monolayer TiS3 on VS2; r2SCAN+rVV10; unrelaxed W_sep 0.309 J/m^2; interface distance d 3.291 Å; contact work function 5.667 eV; E_vac(with sheet) − E_vac(without sheet) -0.139 eV
monolayer α-In2Se3 (tetrahedral In down) on Ag(111); r2SCAN+rVV10; unrelaxed W_sep 0.555 J/m^2; interface distance d 2.72 Å; contact work function 4.36 eV; E_vac(with sheet) − E_vac(without sheet) 1.16 eV
monolayer ZrSe2 on Nb2CS2; r2SCAN+rVV10; unrelaxed W_sep 0.278 J/m^2; interface distance d 3.29 Å; contact work function 5.79 eV; E_vac(with sheet) − E_vac(without sheet) -0.0865 eV
Ag(111)/1L-ZrS3 contact; r2SCAN+rVV10; unrelaxed W_sep 0.681 J/m^2; interface distance d 2.716 Å; contact work function 4.399 eV; E_vac(with sheet) − E_vac(without sheet) 0.304 eV
Ti(10-10)/1L-GaTe contact; r2SCAN+rVV10 (remark: the sheet didn't stay whole); unrelaxed W_sep 4.23 J/m^2; interface distance d 1.56 Å; contact work function 3.73 eV; E_vac(with sheet) − E_vac(without sheet) 1.08 eV
In(101)/1L-SnO contact; r2SCAN+rVV10; unrelaxed W_sep 0.382 J/m^2; interface distance d 3.165 Å; contact work function 3.925 eV; E_vac(with sheet) − E_vac(without sheet) -0.171 eV
monolayer GaSe on Bi(0001); r2SCAN+rVV10; unrelaxed W_sep 0.228 J/m^2; interface distance d 3.46 Å; contact work function 4.08 eV; E_vac(with sheet) − E_vac(without sheet) -0.0736 eV
Bi(0001)/1L-ZrS2 contact; r2SCAN+rVV10; unrelaxed W_sep 0.341 J/m^2; interface distance d 3.08 Å; contact work function 4.04 eV; E_vac(with sheet) − E_vac(without sheet) 1.21 eV
RuAl(110)/1L-WS2 contact; r2SCAN+rVV10; unrelaxed W_sep 1.288 J/m^2; interface distance d 2.396 Å; contact work function 4.860 eV; E_vac(with sheet) − E_vac(without sheet) -0.219 eV
IrO2(110)/1L-GaS contact; r2SCAN+rVV10; unrelaxed W_sep 0.403 J/m^2; interface distance d 2.29 Å; contact work function 5.98 eV; E_vac(with sheet) − E_vac(without sheet) -0.351 eV
TiS2/1L-MoSe2 contact; r2SCAN+rVV10; unrelaxed W_sep 0.299 J/m^2; interface distance d 3.32 Å; contact work function 5.94 eV; E_vac(with sheet) − E_vac(without sheet) -0.400 eV
Au(111)/1L-WSSe (Se side down) contact; r2SCAN+rVV10; unrelaxed W_sep 0.603 J/m^2; interface distance d 2.97 Å; contact work function 5.25 eV; E_vac(with sheet) − E_vac(without sheet) -0.131 eV
monolayer MoSe2 on W(111); r2SCAN+rVV10; unrelaxed W_sep 1.98 J/m^2; interface distance d 1.96 Å; contact work function 4.18 eV
1T-TaSe2/1L-WSSe (S side down) contact; r2SCAN+rVV10; unrelaxed W_sep 0.294 J/m^2; interface distance d 3.357 Å; contact work function 4.827 eV
ZrSiSe/1L-ZrS2 contact; r2SCAN+rVV10; unrelaxed W_sep 0.262 J/m^2; interface distance d 3.303 Å; contact work function 4.905 eV; E_vac(with sheet) − E_vac(without sheet) 0.428 eV
Tl(0001)/1L-MoSe2 contact; r2SCAN+rVV10; unrelaxed W_sep 0.476 J/m^2; interface distance d 3.17 Å; contact work function 3.52 eV; E_vac(with sheet) − E_vac(without sheet) 0.642 eV
Sc(10-10)/1L-h-BN contact; r2SCAN+rVV10; unrelaxed W_sep 1.347 J/m^2; interface distance d 2.273 Å; contact work function 3.669 eV; E_vac(with sheet) − E_vac(without sheet) -0.768 eV
Ir(110)/1L-MoS2 contact; r2SCAN+rVV10; unrelaxed W_sep 1.939 J/m^2; interface distance d 2.154 Å; contact work function 4.884 eV
V(110)/1L-phosphorene contact; r2SCAN+rVV10 (remark: the sheet didn't stay whole); unrelaxed W_sep 5.917 J/m^2; interface distance d 1.737 Å; contact work function 4.931 eV; E_vac(with sheet) − E_vac(without sheet) -0.513 eV
Sn(101)/1L-antimonene contact; r2SCAN+rVV10; unrelaxed W_sep 0.456 J/m^2; interface distance d 2.84 Å; contact work function 4.28 eV; E_vac(with sheet) − E_vac(without sheet) -0.0754 eV
CoSi2(111)/1L-PdSe2 contact; r2SCAN+rVV10 (remark: the sheet didn't stay whole); unrelaxed W_sep 2.42 J/m^2; interface distance d 2.21 Å; contact work function 5.29 eV; E_vac(with sheet) − E_vac(without sheet) -0.158 eV
Ru(10-11)/1L-ZrSe3 contact; r2SCAN+rVV10 (remark: the sheet didn't stay whole); unrelaxed W_sep 2.316 J/m^2; interface distance d 2.014 Å; contact work function 5.082 eV; E_vac(with sheet) − E_vac(without sheet) -0.201 eV
monolayer arsenene on TiN(100); r2SCAN+rVV10; unrelaxed W_sep 0.855 J/m^2; interface distance d 2.80 Å; contact work function 2.87 eV; E_vac(with sheet) − E_vac(without sheet) 0.946 eV
IrO2(110)/1L-GaTe contact; r2SCAN+rVV10; unrelaxed W_sep 0.634 J/m^2; interface distance d 2.106 Å; contact work function 5.987 eV; E_vac(with sheet) − E_vac(without sheet) -1.238 eV